Simulation summary

Q: What does DFT-r2SCAN give for wolframite-type InVO4 (P2/c)?
A: The me* is 2.60 mₑ.

Q: What does r2SCAN+U give for CaNiGe2O6 (C2/c)?
A: The me* is 0.39 mₑ.

Q: What does r2SCAN+rVV10 give for SrHgAl2Br8 (R-3)?
A: The me* is 0.58 mₑ.

Q: What does r2SCAN+D3(BJ) give for MgLu2SnO6 (R-3)?
A: The me* is 0.38 mₑ.

Task: estimate the DFT-r2SCAN result for K3RuO3 (Cmcm).
Answer: me* 26.00 mₑ

Q: What does DFT-r2SCAN give for Pr2O2Te (I4/mmm)?
A: The me* is 3.20 mₑ.

Q: What does r2SCAN+rVV10 give for C5H10Ag2N4S2 (P2/c)?
A: The me* is 1.90 mₑ.

Task: estimate the PBEsol+U result for LaTlSe2 (R-3m).
Answer: me* 1.02 mₑ

Task: estimate the DFT-r2SCAN result for YNbO4 (C2/m).
Answer: me* 1.30 mₑ

Q: What does r2SCAN+rVV10 give for Pb4SnS5 (I4/mmm)?
A: The me* is 0.17 mₑ.

Task: estimate the r2SCAN+rVV10 result for K2PmSmS4 (P2/m).
Answer: me* 0.57 mₑ

Task: estimate the DFT-r2SCAN result for Zn5SeTe4 (Cm) (+3% uniaxial strain along [001], other dimensions held).
Answer: me* 0.11 mₑ